La6Sb2As3Te (space group C2/m, no. 12) by r2SCAN+rVV10 -> La 5d PDOS at EF (states/eV/La atom) 0.34, La 4f PDOS at EF (states/eV/La atom) 0.041, Sb 5s PDOS at EF (states/eV/Sb atom) 0.001, Sb 5p PDOS at EF (states/eV/Sb atom) 0.071, As 4s PDOS at EF (states/eV/As atom) 0.001, As 4p PDOS at EF (states/eV/As atom) 0.049